δ-AlO2H in #31
functional: r2SCAN+rVV10
density: 3.57 g/cc
formation energy ΔEcp relative to the most competing phases: 26 meV atom⁻¹
experiment: density = 3.533 g/cm³ (δ)

GaCe3 in #221
functional: PBE
density: 8.00 g/cc
formation energy ΔEcp relative to the most competing phases: 8 meV atom⁻¹
E_coh: 4.18 eV atom⁻¹
N(EF): 3.14 per eV per atom